With MS2, we obtain for LaYAuZn [#216] a mean atomic volume of 24.4 Å3/atom.